Computed values

Compound  Symmetry  Theory  K/μ  Longitudinal sound velocity [km/s]  Transverse speed of sound [km/s]  Average elastic wave velocity v$_{m}$ [km/s]  Debye characteristic temperature [K]  κ$_{min}$ [W/(m·K)]
InSrY  Pnma  r2SCAN  1.79  3.64  2.06  2.29  210  0.41